DFT results

Formula	Space group	System	Method	Lowest static frequency in the superlattice at 300 K by SCPH in a potential corrected to r2SCAN [cm⁻¹]	Static frequency of the softest mode that doubles the cell at 300 K by SCPH in a potential corrected to r2SCAN [cm⁻¹]	Static frequency of the lowest optical mode at Γ at 300 K by SCPH in a potential corrected to r2SCAN [cm⁻¹]	Anharmonicity σ, with zero-point motion, at 300 K by SCPH in a potential corrected to r2SCAN	Volume at 300 K by SCPH in a potential corrected to r2SCAN [Å³ per atom]	Vibrational free energy at 300 K by SCPH in a potential corrected to r2SCAN [meV per atom]
Zr3AlC2 MAX phase	P63/mmc	temperature: 300	self-consistent phonons (a learned potential corrected by r²SCAN, on DFT's structure as the potential relaxed it when warm)	34	34	53	0.15	16.13	28.5